Cl2Cs2F3Pd (No. 123) was studied in r2SCAN meta-GGA, where its ρ equals 3.85 g/cm3, its energy above the convex hull of competing phases equals 24 meV per atom and its cohesive energy of the solid equals 3.36 eV atom⁻¹.